r2SCAN+U predicts that Sr4NiTaO8 in Cmmm has a VBM offset between the two spin channels of 0.70 eV and a width of the fully spin-polarized energy window above the CBM of 1.92 eV.

r2SCAN+rVV10 gives C7H8BrNO2 in No. 14 a mean atomic volume of 10.2 A^3/atom.

r2SCAN gives the (100) surface of SnB4S7 in No. 31 (outermost layer BS2, subsurface S, from the bulk band edges) a valence band maximum below the vacuum level of 5.90 eV.

HSE06+D3 gives Ga2TeSe in P63mc a mean atomic volume of 28.0 A^3/atom.

r2SCAN predicts that ScMnZn4 in No. 216 has an EFG V_zz (Sc) of -0.51 ×10²¹ V/m², an EFG asymmetry parameter η at the Sc site of 0.00, a magnitude of the Sc quadrupole coupling constant of 2.71 MHz, a Sc NQR frequency ν_NQR (highest line) of 0.580 MHz, an EFG V_zz (Mn) of -0.29 ×10²¹ V/m² and an EFG asymmetry parameter η at the Mn site of 0.00.

r2SCAN gives Ni3RhAl4 in No. 123 a Δa/a_0 in percent at a ΔV/V_0 of 1% of 0.33 and a Δc/c (%) per 1% ΔV/V of 0.33.

r2SCAN predicts that La11Mg9Ni4 in No. 65 has an EFG V_zz (Ni) of 5.29 ×10²¹ V/m², an EFG asymmetry parameter η at the Ni site of 0.84, a magnitude of the Ni quadrupole coupling constant of 20.7 MHz and a Ni NQR frequency ν_NQR (highest line) of 11.5 MHz.

HSE06 gives Ga5N3As2 in No. 5 a calculated band gap of 1.49 eV.